| formula | symmetry | case | theory | remark | result |
|---|---|---|---|---|---|
| ZnInPS | R3m, #160 | missing In atom | r²SCAN with HSE06 band edges | further charges may be stable | zero-phonon transition energy for electron capture by the q = 0 defect 1.03 eV; d$_{FC}$ (electron capture, initial charge state 0) 1.09 eV; average phonon energy for electron capture in charge state 0 12 meV; Huang–Rhys factor (lower bound) for electron capture in the 0 charge state 89.3; classical nonradiative multiphonon (NMP) barrier for electron capture in charge state 0 0.00 eV |
| La$_2$Pd$_2$O$_5$ | P4$_2$/m, #84 | missing Pd atom | r²SCAN with HSE06 band edges | further charges may be stable | zero-phonon transition energy for electron capture by the q = -1 defect 2.11 eV; d$_{FC}$ (electron capture, initial charge state -1) 0.50 eV; average phonon energy for electron capture in charge state -1 47 meV; Huang–Rhys factor (lower bound) for electron capture in the -1 charge state 10.6; classical nonradiative multiphonon (NMP) barrier for electron capture in charge state -1 1.28 eV; peak emission energy E$_{em}$ for electron capture at charge -1 (if radiative) 1.60 eV |
| β-Ba$_2$TiO$_4$ | - | missing Ba atom, site 4e at 0.31 0.16 0.07 | r²SCAN with HSE06 band edges | further charges may be stable | zero-phonon transition energy for electron capture by the q = -1 defect 4.34 eV; d$_{FC}$ (electron capture, initial charge state -1) 1.22 eV; average phonon energy for electron capture in charge state -1 60 meV; Huang–Rhys factor (lower bound) for electron capture in the -1 charge state 20.3; classical nonradiative multiphonon (NMP) barrier for electron capture in charge state -1 2.00 eV; peak emission energy E$_{em}$ for electron capture at charge -1 (if radiative) 3.12 eV |
| MgO | Fm$\bar{3}$m, #225 | Ti on the Mg site | hybrid DFT (HSE06) | - | zero-phonon transition energy for electron capture by the q = +2 defect 3.53 eV; d$_{FC}$ (electron capture, initial charge state +2) 1.46 eV; average phonon energy for electron capture in charge state +2 84 meV; Huang–Rhys factor (lower bound) for electron capture in the +2 charge state 17.5; classical nonradiative multiphonon (NMP) barrier for electron capture in charge state +2 0.73 eV; peak emission energy E$_{em}$ for electron capture at charge +2 (if radiative) 2.07 eV |
| TiSnO4 | Cm | Al on Ti's site, site 2a at 0 0 0 | r²SCAN with HSE06 band edges | - | zero-phonon transition energy for electron capture by the q = 0 defect 2.89 eV; d$_{FC}$ (electron capture, initial charge state 0) 1.17 eV; average phonon energy for electron capture in charge state 0 56 meV; Huang–Rhys factor (lower bound) for electron capture in the 0 charge state 20.9; classical nonradiative multiphonon (NMP) barrier for electron capture in charge state 0 0.63 eV; peak emission energy E$_{em}$ for electron capture at charge 0 (if radiative) 1.72 eV |
| alpha-Si$_3$N$_4$ | - | Cr on the Si site, site 6c at 0.08 0.51 0 | hybrid DFT (HSE06) | - | zero-phonon transition energy for electron capture by the q = 0 defect 3.19 eV; d$_{FC}$ (electron capture, initial charge state 0) 0.90 eV; Huang–Rhys factor (lower bound) for electron capture in the 0 charge state 8.4; classical nonradiative multiphonon (NMP) barrier for electron capture in charge state 0 1.44 eV; peak emission energy E$_{em}$ for electron capture at charge 0 (if radiative) 2.28 eV; PL band width W(300 K) for electron capture by the 0 state 0.74 eV |
| diamond (C) | - | substitutional Br impurity | r²SCAN with HSE06 band edges | - | zero-phonon line for hole capture in charge state 0 3.05 eV; d$_{FC}$ (hole capture, initial charge state 0) 0.61 eV; mean energy of the phonons coupled to hole capture by a centre of charge 0 72 meV; lower-bound Huang-Rhys factor for capture of a hole by the defect with charge 0 8.4; classical energy barrier for hole capture by multiphonon emission at charge 0 2.44 eV; photoluminescence peak energy for radiative recombination of a valence-band hole with the defect in charge state 0 2.44 eV |
| Mg$_2$ZnS$_3$ | Cc, #9 | Fe on the Mg site, site 4a at 0 0.08 0 | r²SCAN with HSE06 band edges | - | zero-phonon transition energy for electron capture by the q = +1 defect 2.52 eV; d$_{FC}$ (electron capture, initial charge state +1) 0.38 eV; average phonon energy for electron capture in charge state +1 38 meV; Huang–Rhys factor (lower bound) for electron capture in the +1 charge state 10.0; classical nonradiative multiphonon (NMP) barrier for electron capture in charge state +1 3.03 eV; peak emission energy E$_{em}$ for electron capture at charge +1 (if radiative) 2.14 eV |